DFT results

Within HSE06, AlIn2P2As (#119) (on the lattice of Ga2AlP2As) is found to have a computed band gap of 1.85 eV.
NaCl-type ScO was studied in r2SCAN, where its computed band gap equals 0.00 eV.